| formula | space group | method | normalized volume derivative of the magnetic moment, (V/M)(dM/dV) | bulk modulus B [GPa] |
|---|---|---|---|---|
| rhombohedral V2Te3 | R-3c, rhombohedral | r2SCAN meta-GGA | 0.56 | 62.7 |
| hexagonal CaLaCo4Si2 | P-6m2, hexagonal | r2SCAN meta-GGA | 0.72 | 85.8 |
| tetragonal CrCoPt2 | P4/mmm, tetragonal | r2SCAN meta-GGA | 0.91 | 195 |
| trigonal Ba3MgPt2O9 | P-3m1, trigonal | r2SCAN meta-GGA | 0.06 | 142 |
| tetragonal BaCoIrGe2 | I-4m2, tetragonal | r2SCAN meta-GGA | 14.8 | 63.7 |
| V2IrPd3 | Pmm2 | r2SCAN meta-GGA | 4.50 | 202 |
| tetragonal MnFeIr6 | P4/mmm, tetragonal | r2SCAN meta-GGA | 1.15 | 294 |
| CrRh6Cu | P4/mmm | r2SCAN meta-GGA | 1.89 | 240 |